Computed values

Q: What does r2SCAN meta-GGA give for a (0 0 1)-oriented surface of Mn₄Pt₁₀ZnGe in P2/m, monoclinic?
A: The E_surf is 1.7 J/m^2.

Q: What does HISS give for a 2D slab of YInI₆ in C2, monoclinic (layer count 1)?
A: The theoretical lowest direct bandgap is 3.110 eV.

Q: What does r2SCAN+rVV10 give for Ba₂AsSe₅ in Cm, monoclinic?
A: The resistivity × MFP, worst axis is 918 ×10⁻¹⁶ Ω m².

Q: What does r2SCAN meta-GGA give for RhSn4 in P3121?
A: The resistivity × MFP, worst axis is 48.8 ×10⁻¹⁶ Ω m².